Computed values

optB88-vdW run on δ-Pd2Al3 (P-3m1) finished: unit cell volume (5 atoms) = 81.48 Å³
GFN1-xTB (tight binding) run on Ga₅P₄Sb (I4̄m2) finished: conventional cell volume = 473.6 Å³, number of atoms in the cell = 20
MACE-MPA-0 (machine-learned potential) run on TiV₅Pt₂ (P4̄m2) finished: cell volume V = 114.3 Å³, number of atoms in the cell = 8, volume per atom = 14.29 Å³
r²SCAN run on YCo₅ (P3̄m1) finished: volume of the conventional unit cell (6 atoms) = 86.94 Å³
r2SCAN+D4 run on scandium diiodide (P3̄m1) finished: cell volume V = 103.9 Å³, number of atoms in the cell = 3
r²SCAN run on CsBeH₃ (C2/m) finished: conventional cell volume = 339.2 Å³, number of atoms in the cell = 20
LDA run on Sn₇Ge₃PbSi (P3m1) finished: volume of the unit cell (Z = 1) = 350.7 Å³
PET-OMat-S (machine-learned potential) run on Cd₂Hg₂ZnTe₅ (Imm2) finished: unit cell volume = 702.9 Å³, number of formula units Z = 2